Computed values

| crystal | symmetry | functional | colour CIELAB (L*) | colour CIELAB (a*) | colour CIELAB (b*) | colour CIELAB (C*) |
|---|---|---|---|---|---|---|
| Mg$_2$ZrCu | P4mm, #99 | r2SCAN | 77 | 2 | -4 | 4 |
| BaRh$_2$In$_9$ | P6/mmm, #191 | r2SCAN | 84 | -2 | 4 | 4 |
| MnCu$_4$ | I4/m, #87 | r2SCAN | 79 | 0.00 | 1 | 1 |
| Sc2Cu3Au | P4mm | r2SCAN | 75 | -4 | -1 | 4 |
| Ca$_3$In$_2$Sn$_3$ | Cmcm, #63 | r2SCAN | 82 | -3 | 1 | 3 |
| PuH$_2$ | Fm$\bar{3}$m, #225 | r2SCAN | 63 | 10 | 10 | 14 |
| Ba$_2$Pd$_6$GeBi | C2/m, #12 | r2SCAN | 76 | -1 | 0.00 | 1 |
| La$_2$Ir$_2$Te | P6$_3$/mmc, #194 | r2SCAN+rVV10 | 74 | 3 | -3 | 5 |
| Ir$_2$ZnAl$_8$ | C2/m, #12 | r2SCAN | 79 | -2 | 1 | 2 |
| ZrTa$_2$Ru$_2$ | Cmcm, #63 | r2SCAN | 79 | -1 | -2 | 2 |
| Sc$_3$Rh$_4$As$_4$ | Immm, #71 | r2SCAN | 76 | 1 | -1 | 1 |
| Sc$_3$Te$_2$Se$_2$ | C2/m, #12 | r2SCAN+rVV10 | 62 | -2 | -4 | 5 |